AlGaIn2N2P2 in #38 | PET-OMAD-S (machine-learned potential) | cell volume 278.1 Å³ | number of formula units Z 2 | volume per atom 17.38 Å³
LiCa2IBr2ClF in P21/m | r²SCAN+rVV10 | unit-cell volume (Z = 2) 438.7 Å³ | volume per atom 27.42 Å³
hexagonal zinc sulphide | AM05 | unit cell volume (Z = 2) 77.04 Å³ | volume per atom 19.26 Å³
ScAc3Tl4S8 in #166 | r²SCAN+rVV10 | unit cell volume (hexagonal axes) 1386 Å³ | number of formula units Z 3 | volume per atom 28.87 Å³
CuAlSe2 in Pmn21 | PBEsol | cell volume 172.1 Å³ | number of atoms in the cell 8
HfBaSe3 in #63 | MACE-MPA-0 (machine-learned potential) | unit cell volume (20 atoms) 601.1 Å³ | volume per atom 30.06 Å³
InPb5Cs6Br18 in #1 | r²SCAN+rVV10 | volume of the unit cell (60 atoms) 2333 Å³
ZnPtRuHf in #216 | r2SCAN | volume of the conventional unit cell 248.0 Å³ | number of atoms in the cell 16
Zn2GeSiN4 in #4 | r²SCAN+rVV10 | volume of the conventional unit cell 171.7 Å³ | number of formula units Z 2
ZnRhEr in #62 | r2SCAN | conventional cell volume (Z = 4) 217.6 Å³
Pb17K14O24 in #1 | r2SCAN | unit cell volume 1208 Å³ | number of atoms in the cell 55
VMoSSe3 in P3m1 | rVV10 | cell volume (6 atoms) 122.6 Å³
GaTiZr4 in #123 | PBEsol | unit cell volume (Z = 1) 120.3 Å³
Ga4In6Te25 in #12 | r²SCAN+rVV10 | unit cell volume 2356 Å³ | number of atoms in the cell 70
CrCo7As16O48 in #12 | r²SCAN+U | volume of the conventional unit cell (144 atoms) 1437 Å³
Ga4NP3 in #160 | PBEsol | volume of the unit cell (hexagonal axes) 428.9 Å³ | number of atoms in the cell 24 | volume per atom 17.87 Å³
SbAsTeSe2 in R3m | HSE06+D3 | cell volume (hexagonal axes) 373.8 Å³ | number of atoms in the cell 15
Nb3HfC2P2 in #156 | PBEsol | cell volume V (Z = 1) 109.0 Å³
As2Te2Se in #14 | r²SCAN+rVV10 | cell volume V (20 atoms) 589.2 Å³
TiNbPb2O6 in #160 | SevenNet-l3i5 (machine-learned potential) | unit-cell volume (hexagonal axes, Z = 3) 398.6 Å³
TiZrSr2O6 in #99 | MACE-MPA-0+D3(BJ) (machine-learned potential) | volume of the conventional unit cell 134.0 Å³ | number of atoms in the cell 10 | volume per atom 13.40 Å³
Sc4SeS3 in #166 | r²SCAN+rVV10 | unit-cell volume (hexagonal axes) 436.3 Å³ | number of formula units Z 3
lutetium oxyhydroxide in #62 | r²SCANh | volume of the unit cell 165.0 Å³ | number of formula units Z 4
corundum-type rhodium(III) oxide | MACE-MPA-0+D3(BJ) (machine-learned potential) | volume of the conventional unit cell (hexagonal axes, Z = 6) 322.3 Å³